Q: What does r²SCAN give for Hf₂PdGa in #38?
A: The cell volume V is 147.6 Å³, the number of formula units Z is 2 and the volume per atom is 18.45 Å³.

Task: estimate the r2SCAN+U result for BaNi₄O₈ in #166.
Answer: unit cell volume (hexagonal axes, Z = 3) 532.4 Å³ and volume per atom 13.65 Å³

Q: What does GGA-PBEsol give for U2Rh2Sn in P4/mbm?
A: The unit cell volume is 197.6 Å³ and the number of formula units Z is 2.

Q: What does PET-OMat-S (machine-learned potential) give for double perovskite Ba₂CoMoO₆?
A: The unit cell volume is 547.9 Å³ and the number of atoms in the cell is 40.

Task: estimate the r²SCAN result for Ir₆Zn₃Al₂Ga in #65.
Answer: unit cell volume 324.0 Å³, number of formula units Z 2 and volume per atom 13.50 Å³

Q: What does r²SCAN give for TaSi₄N₇ in #216?
A: The unit-cell volume is 543.4 Å³, the number of formula units Z is 4 and the volume per atom is 11.32 Å³.

Q: What does r²SCAN give for RuPd3Al4 in P4/mmm?
A: The cell volume V (8 atoms) is 111.5 Å³.

Q: What does r2SCAN+U give for NaMoSi₂O₆ in #15?
A: The conventional cell volume is 444.8 Å³ and the number of atoms in the cell is 40.

Task: estimate the r2SCAN+rVV10 result for K5Pd2As2 in Cmcm.
Answer: unit cell volume (Z = 4) 1043 Å³

Task: estimate the GGA-PBEsol result for TaNb₂Co₃Ge₂Si in #38.
Answer: unit cell volume 243.5 Å³ and number of atoms in the cell 18

Q: What does r2SCAN+D4 give for AlSbI₆ in #12?
A: The unit cell volume (32 atoms) is 1401 Å³ and the volume per atom is 43.79 Å³.

Q: What does GGA-PBE give for WRh₃ in #194?
A: The volume of the unit cell (8 atoms) is 114.7 Å³.

Task: estimate the r²SCAN result for VPt₆Sb in #123.
Answer: unit cell volume (Z = 1) 126.1 Å³

Task: estimate the r2SCAN+rVV10 result for Sr2SbBr in R-3m.
Answer: conventional cell volume (hexagonal axes, Z = 3) 433.2 Å³

Q: What does r²SCAN give for Ni3Bi in I4/mmm?
A: The cell volume (16 atoms) is 261.9 Å³.

Task: estimate the PBE+U result for CuV₂N₂O₁₀ in #14.
Answer: unit cell volume 428.1 Å³ and number of formula units Z 2

Q: What does r2SCAN-L give for HfRhCuSn in #216?
A: The unit cell volume (16 atoms) is 266.9 Å³.

Task: estimate the MACE-MPA-0 (machine-learned potential) result for Zr3Si3N8 in R3.
Answer: unit cell volume (hexagonal axes, Z = 3) 500.7 Å³ and volume per atom 11.92 Å³

Task: estimate the r²SCAN result for Gd₂GeMoO₈ in #82.
Answer: unit-cell volume (Z = 2) 295.9 Å³

Q: What does PBE0 give for rock-salt AgF?
A: The cell volume is 124.4 Å³, the number of formula units Z is 4 and the volume per atom is 15.55 Å³.

Q: What does GGA-PBE give for In₃Al₃PAs₅ in #156?
A: The cell volume is 311.0 Å³ and the number of atoms in the cell is 12.

Task: estimate the MS1 result for MgLaYAl in #216.
Answer: volume of the conventional unit cell (Z = 4) 429.4 Å³ and volume per atom 26.84 Å³

Task: estimate the r2SCAN+rVV10 result for CsLa₃O₂N₂ in #8.
Answer: cell volume (Z = 2) 314.7 Å³

Task: estimate the GGA-PBE result for Mg₂CrO₄Br₂ in #38.
Answer: volume of the unit cell (Z = 4) 1106 Å³ and volume per atom 30.71 Å³